DFT results

When beta-Ti3Au (Pm-3n, no. 223) is calculated with r2SCANh, the unit cell volume is 131.4 Å³ and the number of formula units Z is 2.
When Zn5O4 (R-3m, no. 166) is calculated with r²SCAN, the unit cell volume (hexagonal axes) is 290.2 Å³ and the number of atoms in the cell is 27.
We ran r²SCAN on HfRu5Cu2 (P1) and found that its volume of the unit cell (Z = 10) is 1111 Å³.
We ran r²SCAN on LuHf2TaO8 (P1, no. 1) and found that its unit cell volume is 134.0 Å³ and its number of atoms in the cell is 12.
We ran HSE on PdIn2 (I4/mcm, no. 140) and found that its unit cell volume is 247.8 Å³, its number of atoms in the cell is 12 and its volume per atom is 20.65 Å³.
We ran r²SCAN on In3Al3As4Sb2 (Cm) and found that its conventional cell volume (Z = 2) is 664.2 Å³ and its volume per atom is 27.68 Å³.
We ran r²SCAN on RhAlSi (Pnma, no. 62) and found that its cell volume is 172.9 Å³ and its number of formula units Z is 4.
When KLaTiNbO6 (F-43m) is calculated with GGA-PBEsol, the unit cell volume is 491.6 Å³, the number of atoms in the cell is 40 and the volume per atom is 12.29 Å³.
We ran PET-OMat-S (machine-learned potential) on Au3AgCu2 (P4/mmm, no. 123) and found that its unit-cell volume (Z = 1) is 95.15 Å³.
When HfVPt6 (P4/mmm, no. 123) is calculated with r²SCAN, the unit-cell volume is 124.0 Å³ and the number of atoms in the cell is 8.
We ran HISS on Co2HfSi2 (I4/mmm, no. 139) and found that its unit cell volume (10 atoms) is 127.8 Å³.
We ran r2SCAN+rVV10 on V3CrSe8 (R-3m) and found that its conventional cell volume (hexagonal axes, 36 atoms) is 761.3 Å³.